First-principles data

Formula; Space group; Functional; Cell efficiency under the lamp [%]; Fill factor under the lamp [%]; Short-circuit current per watt under the lamp [mA/W]; Open-circuit voltage under the lamp [V]
Cs3NbCl8; P63mc; a photovoltaic cell's simulation (drift-diffusion, with HSE06's gap and AMSET on r2SCAN's bands); 10.2; 70; 187; 0.78